formula; symmetry; method; result
NbSnS₂Se₂; Cm; rev-vdW-DF2; volume of the unit cell (Z = 2) 296.1 Å³
NpO₂F₂; R3̄m; HSE06+D3(BJ); "unit cell volume (hexagonal axes) 224.2 Å³; number of atoms in the cell 15"
PbHfO₃; Ima2; PET-MAD-S 1.6 (machine-learned potential); "unit cell volume 303.5 Å³; number of atoms in the cell 20"
BeCd₂STe₂; P6₃mc; PET-OMat-S+D3(BJ) (machine-learned potential); "unit cell volume 322.9 Å³; number of formula units Z 2"
Au2RuSn; P4/mmm; r2SCAN meta-GGA; conventional cell volume (4 atoms) 68.48 Å³
KBa₂CrCl₈; P1̄; r2SCAN+U+rVV10; cell volume V (12 atoms) 329.8 Å³
FeTiO₃F; Pc; r2SCAN+U; volume of the unit cell (12 atoms) 127.1 Å³
Y₂NiSi₃; P6/mmm; DFT (PBE); "conventional cell volume 221.6 Å³; number of formula units Z 2; volume per atom 18.47 Å³"